r2SCAN run on Sc₄As₃S (Cmmm) finished: abs. cross section per particle volume (small sphere in water, 400–700 nm) = 12 μm²/μm³, abs. cross section per particle volume (small sphere in water, 700–1350 nm) = 8.2 μm²/μm³
r2SCAN run on V2B3 on N-terminated diamond(110) finished: interface energy = 6.13 J/m2
r2SCAN run on Mo₆V₅Hf (Immm) finished: nearest-neighbour bond length d(V–Mo) = 2.59 angstrom, nearest-neighbour bond length d(Hf–Mo) = 2.73 angstrom
WC run on Ga₃CuSc₂ (P3m1) finished: electronic density of states near the Fermi level (within about 0.2 eV) = 0.238 states/eV per atom
r2SCAN+rVV10 run on La6GeP2Te3 (C2/m) finished: mean atoms-in-molecules (AIM) basin volume for La = 23.7 Å3, mean atoms-in-molecules (AIM) basin volume for Ge = 36.6 Å3, mean atoms-in-molecules (AIM) basin volume for P = 33.9 Å3, mean atoms-in-molecules (AIM) basin volume for Te = 42.3 Å3
r2SCAN run on Rh₂Nb₅Ta (P4̄m2) finished: stiffness coefficient c11 = 417 GPa, stiffness coefficient c12 = 121 GPa, stiffness coefficient c13 = 116 GPa, stiffness coefficient c33 = 420 GPa, stiffness coefficient c44 = 73.6 GPa, stiffness coefficient c66 = 74.6 GPa
HSE06 run on Ti₂LaNaO₆ (R3) finished: theoretical Eg (direct) = 3.92 eV, theoretical Eg^SOC = 3.80 eV
r2SCAN run on InZnAg₆Sr₂ (C2/m) finished: nearest-neighbour bond length d(Ag–Zn) = 2.60 angstrom, nearest-neighbour bond length d(Ag–In) = 2.77 angstrom, nearest-neighbour bond length d(Sr–Ag) = 3.36 angstrom
r2SCAN+rVV10 shifted to the HSE06 gap run on PdAgBr₃ (P1̄) finished: principal refractive index at 589 nm (40° from a) = 2.10, RI at 589 nm (vibration direction 37° from b) = 2.70, index of refraction at 589 nm for light polarized 33° from the c-axis = 2.87
Stillinger-Weber (force field) run on HgCd₄Te₂Se₃ (Cm) finished: mean atomic volume = 30.2 Å3/atom
r2SCANh run on orthorhombic GaLaO₃ finished: isotropic shear modulus = 92.3 GPa, effective isotropic Young modulus Y = 238 GPa, ν (polycrystalline) = 0.287, stiffness matrix element C11 = 301 GPa, stiffness matrix element C12 = 110 GPa, stiffness matrix element C13 = 116 GPa
r2SCAN+D3(BJ) run on Ga₂TeSe (Pm) finished: hole effective mass mh* harmonically averaged over directions = 0.287 m_0, Voigt–Reuss–Hill shear modulus = 17.57 GPa, VRH-averaged elastic modulus E = 43.72 GPa, highest phonon frequency at q = 0 for the cell used in the calculation = 303.9 cm⁻¹, formation energy referenced to the R3m phases of GaSe and GaTe = 14.53 meV per atom, Hill-averaged Poisson ratio = 0.244
r2SCAN run on HfIrZn11 (C2/m) finished: N(EF) including spin-orbit coupling = 0.28 per eV per atom, cohesive energy with SOC = 2.36 eV per atom
r2SCAN run on CeNa₆O₅ (I4mm), 300 K finished: phonon frequency at 50% of cumulative κ_lat (grain size 100 nm) = 70 cm⁻¹, phonon frequency at 90% of cumulative κ_lat (grain size 100 nm) = 284 cm⁻¹
SG4 run on β-Cu₃Ti, ε_[100] = -0.5%, uniaxial finished: electronic density of states near the Fermi level (within about 0.2 eV) = 0.656 states/eV per atom, E_strain = 0.275 meV per atom, longitudinal stress in uniaxial tension (+) or compression (−) = -1.242 GPa
r2SCAN+rVV10 run on HfLa₃Rb₃S₈ (R3̄m) finished: electron occupation of the 3p subshell per sulfur atom = 4.9, band center ε_3p − E_VBM of occupied S states = -1.23 eV